Calculated properties

crystal, space group, case, theory, remark, E_f [eV atom⁻¹]
MgAu5Hg2 intermetallic, "I4/mmm, no. 139", -, HSE06, doubtful: it includes the strain energy of another functional's geometry, -0.16
Hf3Zr4TaN8, R-3m, -, r2SCAN, -, -1.81
Ba3As2 (barium arsenide), "P-3m1, no. 164", -, PET-MAD-S 1.6 (machine-learned potential), -, -1.36
(H3O)4(SO4)2·9H2O, Cm, -, r²SCAN+rVV10, -, -1.13
Ba2InAlO5 (barium indium aluminum oxide), "Imma, no. 74", -, rMS-RPBEl, -, -2.41
Ca3Mg2Sn4 intermetallic, "C2/m, no. 12", -, r2SCAN, -, -0.57
CuGa2SbSe2, "I-4m2, no. 119", -, PET-MAD-S 1.6 (machine-learned potential), -, -0.41
KBiF6 (potassium bismuth fluoride), "R-3, no. 148", -, SevenNet-l3i5 (machine-learned potential), -, -2.24
Co3ZnAl2 intermetallic, "P4/mmm, no. 123", -, PET-OMat-S (machine-learned potential), -, -0.41
Zr2VN3, Immm, -, MACE-MPA-0 (machine-learned potential), -, -1.45
BaZnSiO4, Cm, -, r2SCAN, -, -2.72
Zr4CoZn3, P4/mmm, -, r2SCAN, -, -0.31
CaUO3 (calcium uranium oxide), "Pmma, no. 51", -, r²SCAN+U, -, -3.45
LiCu8 intermetallic, "I4/mmm, no. 139", -, r2SCAN, -, 0.00
Fr2PuTe3, C2/m, -, r²SCAN+rVV10, -, -1.20
La3Y2LuSb3As3, "Cm, no. 8", -, r²SCAN+rVV10, -, -1.60
La2YO2 (lanthanum yttrium oxide), "I4/mmm, no. 139", -, r2SCAN, -, -2.32
Co3Rh5 intermetallic, "Cmmm, no. 65", -, r2SCAN, -, 0.04
Si39BC39As, "P1, no. 1", -, r2SCAN, -, -0.26
Ag2Co2US6 (silver cobalt uranium sulfide), "C2/m, no. 12", -, r2SCAN, -, -0.72
SrZnOTe, Cmc21, -, r2SCAN, -, -1.79
BaMg2AuZn intermetallic, "I4mm, no. 107", -, PBEsol, -, -0.37
Pt5Ge2As3, Pnma, no spin, r²SCAN+rVV10, -, -0.33
Mg2Zn3S3Te2, "R3m, no. 160", -, PET-OMat-S (machine-learned potential), -, -0.87